When monoclinic Ba2Cu2HfS5 (C2/m, monoclinic) is calculated with r²SCAN + SOC (remark: The undoped crystal's own electrons and holes change the coefficient by 10 μV/K or more up to 10¹⁹ per cm³ at 600 K and up to 10²⁰ at 900 K, and the second set's often at heavier doping and lower temperature too. Those values, of which some even have their sign reversed, hang on the gap, and on giving electrons and holes the same relaxation time. r2SCAN usually makes a gap too narrow. HSE06 gives these bands a gap of 1.07 eV), the undoped conductivity over relaxation time (best conducting, 300 K) is 0.0011 ×10¹⁸ per Ω m s, the undoped conductivity over relaxation time (best conducting, 600 K) is 0.17 ×10¹⁸ per Ω m s, the undoped conductivity over relaxation time (best conducting, 900 K) is 1.2 ×10¹⁸ per Ω m s, the undoped conductivity over relaxation time (second, 300 K) is 0.00042 ×10¹⁸ per Ω m s, the undoped conductivity over relaxation time (second, 600 K) is 0.060 ×10¹⁸ per Ω m s and the undoped conductivity over relaxation time (second, 900 K) is 0.39 ×10¹⁸ per Ω m s.
We ran r²SCAN + SOC on low-temperature Ru2Ge3 (remark: The undoped crystal's own electrons and holes change the coefficient by 10 μV/K or more up to 10¹⁸ per cm³ at 600 K and up to 10¹⁹ at 900 K, and the second set's often at heavier doping and lower temperature too. Those values hang on the gap, and on giving electrons and holes the same relaxation time. In the DFT code and without spin-orbit coupling, HSE06 gives these bands a gap of 0.87 eV) and found that its undoped conductivity over relaxation time (a, 300 K) is 7.5e-05 ×10¹⁸ per Ω m s, its undoped conductivity over relaxation time (a, 600 K) is 0.033 ×10¹⁸ per Ω m s, its undoped conductivity over relaxation time (a, 900 K) is 0.28 ×10¹⁸ per Ω m s, its undoped conductivity over relaxation time (b, 300 K) is 0.00016 ×10¹⁸ per Ω m s, its undoped conductivity over relaxation time (b, 600 K) is 0.071 ×10¹⁸ per Ω m s and its undoped conductivity over relaxation time (b, 900 K) is 0.61 ×10¹⁸ per Ω m s.
We ran r²SCAN + SOC on triclinic Ba2Te3 (P-1, triclinic) (remark: The undoped crystal's own electrons and holes change the coefficient by 10 μV/K or more up to 10¹⁸ per cm³ at 900 K, and the second set's often at heavier doping and lower temperature too. Those values hang on the gap, and on giving electrons and holes the same relaxation time. r2SCAN usually makes a gap too narrow. HSE06 gives these bands a gap of 1.41 eV) and found that its undoped conductivity over relaxation time (600 K) is 0.00068 ×10¹⁸ per Ω m s and its undoped conductivity over relaxation time (900 K) is 0.037 ×10¹⁸ per Ω m s.
We ran r²SCAN + SOC on orthorhombic ZrPtSi (Pnma, orthorhombic) (remark: The undoped crystal's own electrons and holes change the coefficient by 10 μV/K or more up to 10²¹ per cm³ at 300 K, up to 10²¹ at 600 K and up to 10²¹ at 900 K, and the second set's often at heavier doping and lower temperature too. Those values, of which some even have their sign reversed, hang on the overlap, and on giving electrons and holes the same relaxation time. HSE06 gives these bands no gap) and found that its undoped conductivity over relaxation time (a, 300 K) is 15 ×10¹⁸ per Ω m s, its undoped conductivity over relaxation time (a, 600 K) is 17 ×10¹⁸ per Ω m s, its undoped conductivity over relaxation time (a, 900 K) is 22 ×10¹⁸ per Ω m s, its undoped conductivity over relaxation time (b, 300 K) is 29 ×10¹⁸ per Ω m s, its undoped conductivity over relaxation time (b, 600 K) is 36 ×10¹⁸ per Ω m s and its undoped conductivity over relaxation time (b, 900 K) is 44 ×10¹⁸ per Ω m s.